Calculated properties

Bi3MgZn2O8 in P-1; DFT-r2SCAN; shear modulus: 36.5 GPa; Young's modulus: 94.6 GPa; Poisson ratio: 0.29; density: 7.42 g/cm³; hydrostatic bulk modulus: 67.9 GPa; universal anisotropy index: 1.4
NbTe3 in Cmcm; r2SCAN+rVV10; shear modulus: 26.2 GPa; Young's modulus: 65.3 GPa; Poisson ratio: 0.25; density: 7.37 g/cm³; hydrostatic bulk modulus: 38.2 GPa; universal anisotropy index: 2.6
Ag2CuSnTe4 in I-42m; r2SCAN+rVV10; shear modulus: 12.1 GPa; Young's modulus: 33.7 GPa; Poisson ratio: 0.39; density: 6.22 g/cm³; hydrostatic bulk modulus: 50.1 GPa; universal anisotropy index: 0.98
La5FeRe3O16 in P-1; r2SCAN+U; shear modulus: 59.9 GPa; Young's modulus: 158 GPa; Poisson ratio: 0.32; density: 7.99 g/cm³; hydrostatic bulk modulus: 146 GPa; universal anisotropy index: 0.32
LiSrFeF6 in P21/c; r2SCAN+U; shear modulus: 28.6 GPa; Young's modulus: 73.6 GPa; Poisson ratio: 0.29; density: 3.73 g/cm³; hydrostatic bulk modulus: 56.8 GPa; universal anisotropy index: 0.80
Gd3NbO7 in Cmcm; DFT-r2SCAN; shear modulus: 85.5 GPa; Young's modulus: 215 GPa; Poisson ratio: 0.26; density: 7.57 g/cm³; hydrostatic bulk modulus: 142 GPa; universal anisotropy index: 0.23
HfRhPdGa in I-4m2; DFT-r2SCAN; shear modulus: 53.1 GPa; Young's modulus: 146 GPa; Poisson ratio: 0.37; density: 12.2 g/cm³; hydrostatic bulk modulus: 188 GPa; universal anisotropy index: 5.1
YWN2 in P-1; DFT-r2SCAN; shear modulus: 153 GPa; Young's modulus: 382 GPa
TiCo6Ga in P4/mmm; DFT-r2SCAN; shear modulus: 72.1 GPa; Young's modulus: 191 GPa; Poisson ratio: 0.33; density: 8.46 g/cm³; hydrostatic bulk modulus: 184 GPa; universal anisotropy index: 3.8
Sr3CuNb2O9 in C2/m; DFT-r2SCAN; shear modulus: 68.5 GPa; Young's modulus: 177 GPa; Poisson ratio: 0.30; density: 5.62 g/cm³; hydrostatic bulk modulus: 139 GPa; universal anisotropy index: 0.34
La2MnSb4 in P-4m2; DFT-r2SCAN; shear modulus: 26 GPa; Young's modulus: 68 GPa
LaYNi2Ge4 in Amm2; DFT-r2SCAN; shear modulus: 51.4 GPa; Young's modulus: 133 GPa; Poisson ratio: 0.29; density: 7.15 g/cm³; hydrostatic bulk modulus: 104 GPa; universal anisotropy index: 0.19
Sc6SiS5 in C2/m; DFT-r2SCAN; shear modulus: 62 GPa; Young's modulus: 154 GPa
Hf4CNS2 in P-3m1; DFT-r2SCAN; shear modulus: 112 GPa; Young's modulus: 279 GPa; Poisson ratio: 0.25; density: 11.4 g/cm³; hydrostatic bulk modulus: 185 GPa; universal anisotropy index: 0.18
V4CuAlC2 in P-6m2; DFT-r2SCAN; shear modulus: 101 GPa; Young's modulus: 258 GPa; Poisson ratio: 0.27; density: 5.71 g/cm³; hydrostatic bulk modulus: 189 GPa; universal anisotropy index: 0.02
LaMg5Ni in Cmcm; DFT-r2SCAN; shear modulus: 26.9 GPa; Young's modulus: 67.7 GPa; Poisson ratio: 0.26; density: 3.39 g/cm³; hydrostatic bulk modulus: 46.5 GPa; universal anisotropy index: 0.99